DFT results

ordered Rb0.5K0.5GaH2 (Amm2, No. 38) was studied in G₀W₀@r2SCAN, where its minimum over k of E_c(k) − E_v(k) in r2SCAN-based G0W0 equals 2.18 eV and its difference between the direct and fundamental band gaps (G0W0 from r2SCAN) equals 0.02 eV.
ScPS4 (P4/nbm, No. 125) was studied in G₀W₀@r2SCAN, where its minimum over k of E_c(k) − E_v(k) in r2SCAN-based G0W0 equals 2.61 eV and its difference between the direct and fundamental band gaps (G0W0 from r2SCAN) equals 0.15 eV.
CsClO2 (Cmcm, No. 63) was studied in G₀W₀@r2SCAN, where its minimum over k of E_c(k) − E_v(k) in r2SCAN-based G0W0 equals 6.27 eV and its difference between the direct and fundamental band gaps (G0W0 from r2SCAN) equals 0.21 eV.
KY5Ag4O10 (R-3m, No. 166) was studied in G₀W₀@r2SCAN, where its minimum over k of E_c(k) − E_v(k) in r2SCAN-based G0W0 equals 4.96 eV and its difference between the direct and fundamental band gaps (G0W0 from r2SCAN) equals 0.45 eV.